With MACE-MPA-0 (machine-learned potential), we obtain for CsGdO2 (No. 194) a lowest zone-center optical phonon frequency (negative if imaginary) of 34.51 cm-1.
Calculations on KCuC2 (P4/mmm) with DFT (r2SCAN) yield an orientationally averaged effective hole mass (harmonic average) of 1.026 m_0.
Calculations on Ti6O (Cmmm) with HSE12 yield a density of electronic states g(E) within roughly 0.2 eV on either side of the Fermi level of 0.402 states/eV per atom.
With r2SCAN+SOC, we obtain for Cu2ZnGeTe4 (I-42m) (remark: The undoped crystal's own electrons and holes change the coefficient by 10 μV/K or more up to 10²⁰ per cm³ at 300 K, up to 10²⁰ at 600 K and up to 10²⁰ at 900 K, and the second set's often at heavier doping and lower temperature too. Those values, of which some even have their sign reversed, hang on the overlap, and on giving electrons and holes the same relaxation time. r2SCAN can close a real gap. HSE06 gives these bands a gap of 0.22 eV) a thermopower S (undoped, a direction, 300 K) of -11 μV K⁻¹, a thermopower S (undoped, a direction, 600 K) of -18 μV K⁻¹, a thermopower S (undoped, a direction, 900 K) of -19 μV K⁻¹, a Sc (undoped, 300 K) of 7 μV K⁻¹, a Sc (undoped, 600 K) of 17 μV K⁻¹ and a Sc (undoped, 900 K) of 36 μV K⁻¹.
Calculations on Na2LiRhCl6 (No. 146) with hybrid DFT (HSE06) yield a calculated energy gap of 3.70 eV.
With DFT (r2SCAN), we obtain for SrZn2N2 (No. 12) an electron mass 17° off the [10−1] direction of 0.14 m_0, a b-axis electron effective mass of 0.15 m_0 and an electron mass 17° off the [101] direction of 0.17 m_0.
Calculations on interstitial fluorine in SrCuSF (No. 129) (under the most favorable growth conditions for the defect) with r2SCAN with HSE06 band edges (remark: further charges may be stable) yield a formation energy for EF in the middle of the band gap of 1.31 eV.
Calculations on La4Rh3 (I-43d) with DFT (r2SCAN) yield a La-5d N(EF) per eV per La atom of 0.79, a La-4f N(EF) per eV per La atom of 0.076 and a Rh-4d N(EF) per eV per Rh atom of 0.20.